formula  space group  functional  modulus of elasticity in shear [GPa]  Young's modulus (Y) [GPa]  ν  ρ_calc [g/cm^3]  K [GPa]  A^U
Ho₅Tl₃  I4/mcm  DFT-r2SCAN  36.7  91.9  0.25  10.6  60.0  1.1